DFT results

formula	symmetry	method	remark	total spin moment per formula unit [μB]
Ag2PdBr6	C2/m	HSEsol	-	0.00
YMg3Hf12C4N12	Im-3m	DFT-r2SCAN	-	0.00
1T-CrTe2	-	DFT-HSE06	-	2.66
LaGdAu	I4mm	DFT-r2SCAN	-	8.7
FeCrF5	P-1	PBE+U	-	0.00
CdAlCrS4	Imma	DFT-PBE	another spin order may be lower	3.00
Ti4CoAg	P4/mmm	DFT (LDA)	-	0.00
L12 MnPt3	Pm-3m	DFT-HSE06	-	5.00
Y2Zn3N4	P3m1	DFT-r2SCAN	-	0.00
Bi2RuFeO6	Pmm2	DFT-PBE	doubtful; another spin order may be lower	3.27
Cu2TaPN4	I-4	r2SCAN+rVV10	-	0.00
SnTeO4F2	P-42_1m	HSEsol	-	0.00
Fe2Pb	P6_3/mmc	AM05	another spin order may be lower	4.60
DyRhPt6	Fm-3m	DFT-r2SCAN	4f moments left out	0.00
Mn2FeGa	P4/mmm	BEEF-vdW	other calculations of this phase find no net moment	6.99
Ce2TeS	P4/mmm	RPBE+D3	doubtful; another spin order may be lower	1.61